Simulation summary

[r2SCAN with HSE06's shift] non-crystalline Ge0.29Te0.71 (remark: a learned potential made the glass): refractive index n at λ = 1550 nm = 4.426
[r2SCAN with HSE06's shift] non-crystalline In0.07Ge0.08Te0.18Se0.67 (remark: a learned potential made the glass): refractive index n at λ = 1550 nm = 3.137
[r2SCAN with HSE06's shift] amorphous Ge18Se49Te22S11 (remark: a learned potential made the glass): refractive index n at λ = 1550 nm = 2.858
[r2SCAN with HSE06's shift] non-crystalline Ge0.46Te0.54 (remark: a learned potential made the glass): refractive index n at λ = 1550 nm = 4.768
[r2SCAN with HSE06's shift] non-crystalline Sn0.15Ge0.12Se0.73 (remark: a learned potential made the glass): refractive index n at λ = 1550 nm = 2.720
[r2SCAN with HSE06's shift] amorphous Ge10Se57S33 (remark: a learned potential made the glass): refractive index n at λ = 1550 nm = 2.356
[r2SCAN with HSE06's shift] non-crystalline As0.38Te0.26Se0.36 (remark: a learned potential made the glass): refractive index n at λ = 1550 nm = 3.598
[r2SCAN with HSE06's shift] non-crystalline Ge0.48As0.2Se0.12S0.2 (remark: a learned potential made the glass): refractive index n at λ = 1550 nm = 3.861
[r2SCAN with HSE06's shift] non-crystalline Ge0.28Sb0.16Te0.29Se0.27 (remark: a learned potential made the glass): refractive index n at λ = 1550 nm = 3.974
[r2SCAN with HSE06's shift] amorphous Sb13As6Ge6Se75 (remark: a learned potential made the glass): refractive index n at λ = 1550 nm = 2.897
[r2SCAN with HSE06's shift] amorphous Ge38Se62 (remark: a learned potential made the glass): refractive index n at λ = 1550 nm = 2.715
[r2SCAN with HSE06's shift] non-crystalline Ge0.22Sb0.39Te0.39 (remark: a learned potential made the glass): refractive index n at λ = 1550 nm = 5.595